r²SCAN predicts that Gd3FeAlS7 (P63) (temp. 300 K) has a phonon thermal conductivity (κ_ph) of 0.72 W/(m·K), an isotope-pure lattice thermal conductivity (LTC) of 0.73 W/(m·K), a κ_lat (grain size 100 nm) of 0.62 W/(m·K), a lattice thermal diffusivity of 0.40 mm²/s, a constant-volume volumetric heat capacity ρc_v of 1.80 MJ/(m³ K) and a heat-capacity-weighted anharmonic phonon linewidth as a percentage of frequency of 7.0.
r2SCAN+rVV10 predicts that C12H14I6N2 (P-1) has an average Bader charge of C of 0.22 e, an average Bader charge of H of 0.11 e, an average Bader charge of N of -1.35 e and an average Bader charge of I of -0.24 e.
r2SCAN+U predicts that MnInO3 (P63/mmc) has a G-modulus of 69.9 GPa, an E of 187 GPa, a ν of 0.33, a volumetric mass density of 6.22 g/cc, an inverse volume compressibility of 189 GPa and an A^U of 0.68.
r²SCAN predicts that Sr3B2S6 (C2/c) (temp. 600 K) has a single-grain lattice thermal conductivity κ_l (a axis, 100 nm grain) of 0.90 W/(m·K), a b-axis κ_ph within one 100 nm crystallite of 0.78 W/(m·K) and a grain-interior phonon thermal conductivity parallel to c at 100 nm grain size of 0.74 W/(m·K).
r2SCAN+D3(BJ) predicts that TaSe2 (R-3m) has a unit-cell parameter a of 3.481 angstrom, a lattice constant c of 19.25 angstrom, a volumetric mass density of 8.356 g/cc, a nearest-neighbor distance averaged over all atoms of 2.590 angstrom and an average distance from Se to its 3 nearest neighbors of 2.590 angstrom. In experiments on TaSe2 (R-3m), a = 3.428, c = 19.1 Å (3R, phase reported at Ta excess x 0.03-0.25) and the density is 8.593 g/cm³ (CdCl2 type, powder, X-ray density).
r2SCAN+rVV10 predicts that cubic VN (100) covered by hexagonal Co (0001) has a shortest interatomic distance across the interface of 1.92 angstrom.
r²SCAN predicts that the BaPd2Zn2(102) surface (I4/mmm) has a work function φ of 2.83 eV.
r2SCAN+rVV10 predicts that Ca4As2BrI (R-3m) has an E_form of -1.80 eV per atom.
SevenNet-l3i5 (machine-learned potential) predicts that Tl2MoO2S2 (C2/c) (with the lattice vectors of K2MoO2S2) has a lowest Γ-point phonon frequency excluding acoustic modes (imaginary reported as negative) of 16.67 1/cm.
r²SCAN predicts that Y8Ru3Au2 (Cmmm) has a DOS at E_F of 0.68 per eV per atom.
r²SCAN predicts that TiAsTe (Immm) has an electron-phonon coupling parameter λ_ep of 0.11, a share of the total EPC constant due to the three lowest-frequency phonon branches of 22 %, a SC transition temperature (Tc) of 0.00 K, a T_c (anisotropic) of 0.00 K, a phonon-enhanced Sommerfeld coefficient of 0.81 mJ/(K² mol of formula units) and a Fermi-level density of states g(E_F) summed over spin of 0.10 per eV per atom.
r2SCAN + spin-orbit coupling predicts that holes in 12R-Cs2NaAlF6 (remark: The holes are so heavy that they may hop rather than move in bands, which the calculation assumes) has a S (300 K, doping 1e+18 cm⁻³) of 797 uV/K, a S (300 K, doping 1e+19 cm⁻³) of 598 uV/K, a S (300 K, doping 1e+20 cm⁻³) of 400 uV/K and a S (300 K, doping 1e+21 cm⁻³) of 200 uV/K.
PBEsol + spin-orbit coupling predicts that Ca2IrAl3 (P63/mmc) has a superconducting energy gap of 0.027 meV, a London penetration length of 77 nm, a ξ of 2100 nm, a phonon-enhanced Sommerfeld coefficient of 9.7 mJ/(K² mol of formula units), a Fermi-level density of states g(E_F) summed over spin of 0.50 per eV per atom and a plasma frequency ω_p of 3.0 eV.
r²SCAN predicts that Sc3RhIn2GaGe2 (Amm2) has a magnitude of e²qQ/h at the Ge site of 37.1 MHz and a maximum germanium nuclear quadrupole resonance (NQR) frequency of 6.17 MHz.
HSE06 gives K2Sn2S3 (I213) a computed energy gap of 1.54 eV.
r2SCAN+rVV10 gives the InAl3Sb4(110) surface (P-43m) (outermost layer Al2Sb2, subsurface InAlSb2, from the bulk band edges) a surface IP of 5.03 eV.
r2SCAN with HSE06 band edges predicts that V_H in LiH (Fm-3m) has a (+1/0) thermodynamic transition level above the valence band edge of 2.82 eV and a (+1/0) thermodynamic transition level below the conduction band edge of 1.15 eV.
PBEsol predicts that CaAg2 (Imma) ((010) plane strained biaxially by -3%) has a lowest Γ-point phonon frequency excluding acoustic modes (imaginary reported as negative) of 46.60 1/cm.
r²SCAN predicts that FeCu3 (P4/mmm) has a shortest Cu–Cu distance of 2.52 angstrom and a shortest Fe–Fe distance of 2.52 angstrom.
HSE06+D3 predicts that SnNbF6 (C2/m) has a net magnetization of 0.00 μB/atom.
r²SCAN gives CsZn2(BO3)Cl2 (R32) an average atomic basin volume of cesium from Bader analysis of 39.3 Å^3, an average atomic basin volume of zinc from Bader analysis of 11.5 Å^3, an average atomic basin volume of boron from Bader analysis of 1.7 Å^3, an average atomic basin volume of oxygen from Bader analysis of 16.8 Å^3 and an average atomic basin volume of chlorine from Bader analysis of 37.0 Å^3.
r²SCAN gives Ag2Zn3 (I4/mmm) a reflectance at 450 nm of 70 %, a reflectance at 550 nm of 69 %, a reflectance at 633 nm of 69 % and a reflectance at 650 nm of 71 %.
r²SCAN gives Na3BS3 (C2/c) a conduction-band effective mass of 1.80 mₑ.
spin-polarised G₀W₀@HSE06 gives SrCuO2 (Cmcm) an energy of the lowest unoccupied d state relative to the CBM (G0W0 on HSE06) of 0.00 eV.